DFT results

With PBEsol, we obtain for Sc2SnN (P6_3/mmc, No. 194) a volume of 16.5 Å³/atom.
Calculations on Cs2NaAs (P6_3/mmc, No. 194) with r²SCAN+rVV10 yield an energy above hull of 0.0 meV/atom, a cohesive energy of 1.93 eV/atom and a density of 3.87 g/cm³.
With r2SCAN, we obtain for Pd3Au3Al (Cmmm, No. 65) a states at the Fermi level per eV per atom of its element (Pd 4d) of 0.19, a states at the Fermi level per eV per atom of its element (Au 5d) of 0.090 and a states at the Fermi level per eV per atom of its element (Al 3p) of 0.33.
Calculations on CuTe2Cl (P2_1/c, No. 14) with r²SCAN+rVV10 yield a hole density of states mass of 4.2 m_e, an effective density of valence states at 300 K of 2.2e+20 per cm³ and a distance to the next valence band of 0.00 eV.
Calculations on BaSb2O6 (P-31m, No. 162) with PBE0 (remark: without LO-TO splitting) yield a highest zone-center phonon of 682 cm-1.
Calculations on Co2Ge2STe3 (R3m, No. 160) with r2SCAN yield a lowest optical phonon at the zone centre (negative if imaginary) of 18.30 cm⁻¹.
With PBEsol, we obtain for LaAg2Zn (C2/c) a density of states within about 0.2 eV of the Fermi level of 0.494 states/eV per atom.
Calculations on NaBi2MnO6 (R3, No. 146) with r²SCAN+U yield an electron mass (in the ab plane) of 3.7 m_e and an electron mass (along c) of 5.3 m_e.
Calculations on K2AgMnCl5 (Cmc2_1, No. 36) with r²SCAN+U+rVV10 yield an energy above hull of 32 meV/atom and a density of 3.09 g/cm³.
Calculations on Cs3BeCl5 (I4/mcm, No. 140) with r²SCAN+rVV10 yield an electron mass (in the ab plane) of 0.40 m_e and an electron mass (along c) of 0.39 m_e.
With PBEsol, we obtain for Pt2Ag (Cmcm, No. 63) (remark: doubtful: it relaxed to a cell whose proportions differ from the given one's by over 8%) a volume of 15.4 Å³/atom.
With r²SCAN with HSE06 band edges, we obtain for a Pt self-interstitial in Na2PtH6 (Fm-3m, No. 225) a zero phonon line (electron capture at charge +2) of 2.63 eV, a relaxation energy (electron capture at charge +2) of 0.41 eV, a mean phonon energy (electron capture at charge +2) of 136 meV, a classical barrier to nonradiative capture (electron capture at charge +2) of 3.00 eV and an emission peak if radiative (electron capture at charge +2) of 2.22 eV.
With r²SCAN+U, we obtain for CuTi(PO4)2 (P2_1/m, No. 11) an energy above hull of 24 meV/atom and a density of 3.57 g/cm³.
Calculations on Sr3Ni2Cu2As4 (P-3m1, No. 164) with r2SCAN yield a wavelength (dip in reflectance) of 630 nm and a reflectance (dip in reflectance) of 27 %.
Calculations on Ca2RuGaN (P4/mmm, No. 123) with r2SCAN yield a field gradient Vzz (N) of -4.46 ×10²¹ V/m², a field gradient's asymmetry (N) of 0.00, a quadrupole coupling size (N) of 2.20 MHz and a highest NQR line (N) of 1.65 MHz.
With r²SCAN shifted to the HSE06 gap, we obtain for SrGe6N8 (Imm2) a refractive index at 589 nm (along a) of 2.22, a refractive index at 589 nm (along b) of 2.25 and a refractive index at 589 nm (along c) of 2.22.
Calculations on the silicon(100)/NbGa3 interface with r2SCAN yield an interface energy of 0.94 J/m².
Calculations on CaLaGaO4 (Pnma, No. 62) with r2SCAN yield an elastic constant (C11) of 151 GPa, an elastic constant (C12) of 91.7 GPa, an elastic constant (C13) of 80.1 GPa, an elastic constant (C22) of 176 GPa, an elastic constant (C23) of 90.8 GPa and an elastic constant (C33) of 185 GPa.
With r2SCAN, we obtain for kesterite-type Ag2ZnGeS4 (remark: signs depend on the cell's orientation) a second-harmonic coefficient (d14) of 20.5 pm/V and a second-harmonic coefficient (d31) of 0.71 pm/V.
Calculations on holes in rock-salt SnS (Fm-3m) with r²SCAN with spin–orbit coupling (remark: The undoped crystal's own electrons and holes change the coefficient by 10 μV/K or more up to 10¹⁹ per cm³ at 300 K, up to 10²⁰ at 600 K and up to 10²⁰ at 900 K, and the second set's often at heavier doping and lower temperature too. Those values, of which some even have their sign reversed, hang on the gap, and on giving electrons and holes the same relaxation time. r2SCAN usually makes a gap too narrow. HSE06 gives these bands a gap of 0.15 eV) yield a Seebeck coefficient at 600 K (doping 1e+18 per cm³) of -25 μV/K, a Seebeck coefficient at 600 K (doping 1e+19 per cm³) of 37 μV/K, a Seebeck coefficient at 600 K (doping 1e+20 per cm³) of 136 μV/K and a Seebeck coefficient at 600 K (doping 1e+21 per cm³) of 68 μV/K.
With r²SCAN+U, we obtain for Ni2MnTi3(PO4)6 (R3) a mean Bader charge (Ni) of 1.47 e, a mean Bader charge (Mn) of 1.63 e, a mean Bader charge (Ti) of 2.48 e, a mean Bader charge (P) of 3.90 e and a mean Bader charge (O) of -1.47 e.
Calculations on the Cmcm Sr3Sn2O7(100)/R-3m RbHoO2(0001) interface with r²SCAN+rVV10 with HSE06 band edges (remark: 4f levels left out) yield a valence offset (film less substrate) of -3.16 eV and a conduction offset (film less substrate) of -4.10 eV.
Calculations on Hf6FeIn2 (P-62m, No. 189) with r2SCAN yield an electrons per atom (filled shells, In 5p) of 2.5 and a band centre from the Fermi level (filled shells, In 5p) of -2.39 eV.
With PBEsol, we obtain for a (001) film of Ta4NbC5 (about 9 Å thick, with Ti for the outermost Ta) a work function of 4.00 eV.